Simulation summary

Crystal, Space group, Method, Result
Ca3Co(SeO3)4, I41/a, r2SCAN+U, unit cell volume 1300 Å³; number of formula units Z 4
InAlO3, P63/mmc, SevenNet-0 (machine-learned potential), conventional cell volume 112.6 Å³; number of atoms in the cell 10
LaLu4N5, R-3m, DFT-r2SCAN, unit cell volume (hexagonal axes) 427.2 Å³; number of atoms in the cell 30
BaSrSn2N4, I-4, r2SCAN+rVV10, unit-cell volume 280.7 Å³; number of formula units Z 2
La2MnIrN4, P4/mmm, DFT-r2SCAN, unit cell volume 117.9 Å³; number of atoms in the cell 8; volume per atom 14.74 Å³
Hf2SiN, P63/mmc, HSE12s+SOC, unit cell volume (8 atoms) 117.7 Å³
arsenious oxide, I-43d, HSE06+D3, unit-cell volume 633.6 Å³; number of atoms in the cell 40
Ti2COF, P3m1, r2SCAN+rVV10, unit cell volume (5 atoms) 54.45 Å³